Simulation summary

monoclinic BaSr2Te3 in C2/c by GGA-PBEsol => volume of the conventional unit cell (24 atoms) 911.7 Å³
PbAl3Te4 in R-3m by r²SCAN+rVV10 => volume of the conventional unit cell (hexagonal axes) 1590 Å³, number of atoms in the cell 48
anatase O2Ti by vdW-DF-C09 => volume of the conventional unit cell (12 atoms) 136.3 Å³, volume per atom 11.35 Å³
tetragonal PSr2 in I4_1/amd by r²SCAN+SOC => volume of the conventional unit cell 493.1 Å³, number of atoms in the cell 12
monoclinic Ge3Ni4Si in Pm by GGA-PBEsol => volume of the conventional unit cell 102.4 Å³, number of formula units Z 1, volume per atom 12.80 Å³
Cr8Sn in I4/mmm by PET-OMat-S (machine-learned potential) => volume of the conventional unit cell (Z = 2) 227.5 Å³
tetragonal AlFe2V in I4/mmm by r²SCAN => volume of the conventional unit cell 181.1 Å³, number of atoms in the cell 16
monoclinic AgCu8 in C2/m by GGA-PBEsol => volume of the conventional unit cell 215.0 Å³, number of formula units Z 2
monoclinic Bi2CdS4 in C2/m by rVV10 => volume of the conventional unit cell 712.0 Å³, number of atoms in the cell 28
NbPdB in Cmcm by r²SCAN => volume of the conventional unit cell 149.8 Å³, number of atoms in the cell 12
monoclinic Ni6PdPt in Cm by EAM (force field) => volume of the conventional unit cell 561.9 Å³, number of formula units Z 6
orthorhombic CuSbSeTe in Pnma by r²SCAN+rVV10 => volume of the conventional unit cell 418.2 Å³, number of formula units Z 4, volume per atom 26.14 Å³